DFT results

formula  space group  case  functional  harmonic heat capacity at 298 K by a learned potential [J/(mol K)]  measured
LuU2N3  I4/mmm, #139  -  PET-OMat, harmonic, at constant volume, on a structure that the potential relaxed and DFT didn't  127.8  -
AgGaTe2  I-42d, #122  element: Ag  a learned potential, harmonic, at constant volume, on a structure that the potential relaxed and DFT didn't  96.4  -
KSr3SbO6  R-3c, #167  element: Sb  a learned potential, harmonic, at constant volume, on a structure that the potential relaxed and DFT didn't  227  -
KNaAl2Si2O8  P1, #1  -  a learned potential, harmonic, at constant volume, on a structure that the potential relaxed and DFT didn't  231  -
Mg3ZnS4  Pmn21  -  a learned potential, harmonic, at constant volume, on a structure that the potential relaxed and DFT didn't  175.2  -
MgSb2Se4  C2/m, #12  -  a learned potential, harmonic, at constant volume, on a structure that the potential relaxed and DFT didn't  167.3  -
CaAl2Si2O8  P321, #150  element: Ca  a learned potential, harmonic, at constant volume, on a structure that the potential relaxed and DFT didn't  205  CaAl2Si2O8 (anorthite, triclinic, P-1): heat capacity = 50.46 cal/(mol K) (298 K)
Sc2Se3  Fddd  -  a learned potential, harmonic, at constant volume, on a structure that the potential relaxed and DFT didn't  117.0  -
Mo3PTe3  P63/m, #176  element: Te  a learned potential, harmonic, at constant volume, on a structure that the potential relaxed and DFT didn't  162.4  -
VH2  Fm-3m, #225  element: H  a learned potential, harmonic, at constant volume, on a structure that the potential relaxed and DFT didn't  26.1  -
Pb2GaCl7  Pmn21  -  a learned potential, harmonic, at constant volume, on a structure that the potential relaxed and DFT didn't  236  -
γ-Zn3(PO4)2  -  element: Zn  a learned potential, harmonic, at constant volume, on a structure that the potential relaxed and DFT didn't  217  Zn3(PO4)2 (phase not stated): heat capacity = 234.1 J/(mol K) (298 K)
SnRuSe  Pmn21, #31  element: Sn  a learned potential, harmonic, at constant volume, on a structure that the potential relaxed and DFT didn't  69.6  -
CsClF  I4/mmm  -  a learned potential, harmonic, at constant volume, on a structure that the potential relaxed and DFT didn't  71.1  -
Be3P2  P42/nmc  -  a learned potential, harmonic, at constant volume, on a structure that the potential relaxed and DFT didn't  93.0  -
Ba3CaNd2Zn12  Imm2  -  a learned potential, harmonic, at constant volume, on a structure that the potential relaxed and DFT didn't  437  -
Mg3B5H21  Cc, #9  -  a learned potential, harmonic, at constant volume, on a structure that the potential relaxed and DFT didn't  287  -
GeAs  R3m, #160  -  a learned potential, harmonic, at constant volume, on a structure that the potential relaxed and DFT didn't  46.6  -
TiIrGe  Pnma, #62  element: Ge  a learned potential, harmonic, at constant volume, on a structure that the potential relaxed and DFT didn't  69.6  -
CaCu4Sn2  I4/mcm, #140  element: Ca  a learned potential, harmonic, at constant volume, on a structure that the potential relaxed and DFT didn't  167.3  -
TaNbSn  Cmcm  element: Sn  a learned potential, harmonic, at constant volume, on a structure that the potential relaxed and DFT didn't  71.4  -
LaIO4  Cc, #9  -  a learned potential, harmonic, at constant volume, on a structure that the potential relaxed and DFT didn't  118.8  -
LiCa4B3O9  P1, #1  -  a learned potential, harmonic, at constant volume, on a structure that the potential relaxed and DFT didn't  284  -
ZrB12  Fm-3m, #225  element: Zr  a learned potential, harmonic, at constant volume, on a structure that the potential relaxed and DFT didn't  162  heat capacity = 116 J/(mol K) (UB12 type)